Simulation summary

We ran r2SCAN on intermetallic CaY$_{3}$ (P-6m2, #187) and found that its interband ε2 (0.5 eV) is 49, its interband ε2 (0.75 eV) is 32, its interband ε2 (1 eV) is 26, its interband ε2 (1.25 eV) is 20, its interband ε2 (1.5 eV) is 21 and its interband ε2 (2 eV) is 17.
When bismuth oxide (BiO$_{2}$) (P4$_{2}$/mnm, #136) is calculated with r2SCAN, the interband ε2 (0.5 eV) is 1.3, the interband ε2 (0.75 eV) is 1.4, the interband ε2 (1 eV) is 1.5, the interband ε2 (1.25 eV) is 1.2, the interband ε2 (1.5 eV) is 0.82 and the interband ε2 (2 eV) is 0.54.
When Ag$_{5}$SeO$_{6}$ (C2/m, #12) is calculated with r2SCAN, the interband ε2 (0.5 eV) is 16, the interband ε2 (0.75 eV) is 12, the interband ε2 (1 eV) is 4.8, the interband ε2 (1.25 eV) is 3.2, the interband ε2 (1.5 eV) is 2.5 and the interband ε2 (2 eV) is 3.0.
We ran r2SCAN on intermetallic Y$_{4}$RuIr (C2/c, #15) and found that its interband ε2 (3 eV) is 16 and its interband ε2 (5 eV) is 6.7.
We ran r2SCAN on potassium yttrium boride (KYB$_{12}$) (Fm-3m, #225) and found that its interband ε2 (0.5 eV) is 0.01, its interband ε2 (0.75 eV) is 0.02, its interband ε2 (1 eV) is 0.04, its interband ε2 (1.25 eV) is 0.07, its interband ε2 (1.5 eV) is 0.12 and its interband ε2 (2 eV) is 0.91.
We ran r2SCAN on intermetallic Pd$_{6}$Ga$_{2}$Al (P4$_{2}$/mnm, #136) and found that its interband ε2 (0.5 eV) is 77, its interband ε2 (0.75 eV) is 70, its interband ε2 (1 eV) is 34, its interband ε2 (1.25 eV) is 19, its interband ε2 (1.5 eV) is 15 and its interband ε2 (2 eV) is 12.
When intermetallic SrCaLa$_{2}$In$_{4}$ (R-3m, #166) is calculated with r2SCAN, the interband ε2 (0.5 eV) is 19, the interband ε2 (0.75 eV) is 20, the interband ε2 (1 eV) is 18, the interband ε2 (1.25 eV) is 25, the interband ε2 (1.5 eV) is 22 and the interband ε2 (2 eV) is 28.
When Al (P-62m, #189) is calculated with r2SCAN, the interband ε2 (0.5 eV) is 323, the interband ε2 (0.75 eV) is 164, the interband ε2 (1 eV) is 99, the interband ε2 (1.25 eV) is 53, the interband ε2 (1.5 eV) is 32 and the interband ε2 (2 eV) is 15.
When intermetallic Ta$_{2}$CuAu (Pmm2, #25) is calculated with r2SCAN, the interband ε2 (0.5 eV) is 32, the interband ε2 (0.75 eV) is 30, the interband ε2 (1 eV) is 27, the interband ε2 (1.25 eV) is 27, the interband ε2 (1.5 eV) is 25 and the interband ε2 (2 eV) is 21.
We ran r2SCAN on calcium rhodium antimonide (CaRhSb) (Pnma, #62) and found that its interband ε2 (3 eV) is 9.1 and its interband ε2 (5 eV) is 6.2.
We ran r2SCAN on intermetallic La$_{2}$Pt$_{6}$Sn (C2/m, #12) and found that its interband ε2 (0.5 eV) is 46, its interband ε2 (0.75 eV) is 33, its interband ε2 (1 eV) is 33, its interband ε2 (1.25 eV) is 33, its interband ε2 (1.5 eV) is 30 and its interband ε2 (2 eV) is 21.
We ran r2SCAN on Ta3MnB7 (Cmcm) and found that its interband ε2 (0.5 eV) is 87, its interband ε2 (0.75 eV) is 75, its interband ε2 (1 eV) is 64, its interband ε2 (1.25 eV) is 46, its interband ε2 (1.5 eV) is 36 and its interband ε2 (2 eV) is 24.
We ran r2SCAN+rVV10 on tin tantalum selenide (Sn$_{2}$TaSe$_{6}$) (C2/m, #12) and found that its interband ε2 (3 eV) is 5.9 and its interband ε2 (5 eV) is 11.
When Ba2ScPd3As4 (P-4m2) is calculated with r2SCAN, the interband ε2 (3 eV) is 9.9 and the interband ε2 (5 eV) is 7.0.
When Zr$_{5}$As$_{2}$Te$_{4}$ (R-3m, #166) is calculated with r2SCAN+rVV10, the interband ε2 (3 eV) is 10 and the interband ε2 (5 eV) is 8.9.
When La2ZnIn8 (P4/mmm) is calculated with r2SCAN, the interband ε2 (0.5 eV) is 111, the interband ε2 (0.75 eV) is 67, the interband ε2 (1 eV) is 47, the interband ε2 (1.25 eV) is 38, the interband ε2 (1.5 eV) is 32 and the interband ε2 (2 eV) is 20.